{"compound": "BiMgO5V", "space_group": "P2_1/c, no. 14", "system": "mobile electrons", "method": "HSE06 with spin–orbit coupling", "thermopower at 900 K for a doping level of 1e+18 cm⁻³ [μV/K]": -792, "thermopower at 900 K for a doping level of 1e+19 cm⁻³ [μV/K]": -594, "thermopower at 900 K for a doping level of 1e+20 cm⁻³ [μV/K]": -395, "thermopower at 900 K for a doping level of 1e+21 cm⁻³ [μV/K]": -194}
{"compound": "C6H12CaO14P2", "space_group": "P-1", "system": "holes", "method": "HSE06 with spin–orbit coupling", "remark": "The holes are so heavy that they may hop rather than move in bands, which the calculation assumes", "thermopower at 900 K for a doping level of 1e+18 cm⁻³ [μV/K]": 809, "thermopower at 900 K for a doping level of 1e+19 cm⁻³ [μV/K]": 611, "thermopower at 900 K for a doping level of 1e+20 cm⁻³ [μV/K]": 412, "thermopower at 900 K for a doping level of 1e+21 cm⁻³ [μV/K]": 207}